{"formula": "LiRaCl3", "sg": "Pnma", "xc": "r2SCAN0", "remark": "the crystal is unstable", "width of the electrochemical stability window vs. Li [V]": 4.16}